First-principles data

cubic NiRh7 [Fm-3m, no. 225] by r²SCAN => N(EF) 1.07 per eV per atom
orthorhombic LiZn(CO3)(OH) [Pmn2_1, no. 31] by r²SCAN => elastic stiffness constant C44 23.6 GPa, elastic stiffness constant C55 5.5 GPa, elastic stiffness constant C66 7.5 GPa
tetragonal Mg2AuGaSe4 [I-42m, no. 121], p-type transport by HSE06 with spin–orbit coupling => thermoelectric power (TEP) at 300 K with doping of 1e+18 per cubic centimetre 632 uV/K, thermoelectric power (TEP) at 300 K with doping of 1e+19 per cubic centimetre 438 uV/K, thermoelectric power (TEP) at 300 K with doping of 1e+20 per cubic centimetre 265 uV/K, thermoelectric power (TEP) at 300 K with doping of 1e+21 per cubic centimetre 128 uV/K
cubic TiAl7 [Fm-3m, no. 225] by r2SCAN+D3(BJ)-ATM => calculated band-gap energy 0.0 eV
rhombohedral TlPaF6 [R-3m, no. 166] by r2SCAN shifted to the HSE06 gap => no(589 nm) 1.62, refractive index nc at 589 nm 1.64
hexagonal Nb4AlC2As [P-6m2, no. 187], (11-20) surface plane, t_film = 6.4 Å by r²SCAN => mean nearest-neighbour (NN) spacing 2.258 Å, film thickness t from the outermost nuclear positions 5.752 Å, minimum atomic pair distance r_min 2.087 Å
monoclinic HfZrS3Te [P2/m, no. 10], neutral Hf self-interstitial, 24-atom supercell, referenced to the pure elements by HSE06+D3(BJ) (remark: doubtful: it includes the strain energy of another functional's geometry) => E_f -1.4 eV
monoclinic MnMoF5 [C2/c, no. 15] by r2SCAN+U => calculated density 4.02 g/cc, E_compound − E_competing phases 38 meV atom⁻¹
TaRh2Cu [Fm-3m] by r²SCAN => C_abs/V of a small sphere in water (400–700 nm) 9.6 μm²/μm³, C_abs/V of a small sphere in water (700–1350 nm) 4.0 μm²/μm³
orthorhombic Ba2Rh2Cu [Immm, no. 71] by r²SCAN => CIE L* 75, a* 1, CIELAB yellow-blue coordinate b* 2, C* (CIELAB color) 2
monoclinic K5AmO5 [C2/m, no. 12] by r²SCAN => energy above hull (E_hull) 13 meV atom⁻¹, cohesive energy 3.73 eV per atom, calculated density 4.14 g/cc, ΔHf (incl. SOC) -1.900 eV per atom
Sr2Mg2SiGe [P4mm], -2.25% uniaxial strain along [110] by r²SCAN => wavenumber of the lowest-lying optical phonon at the Brillouin zone centre (negative if imaginary) 94.83 cm-1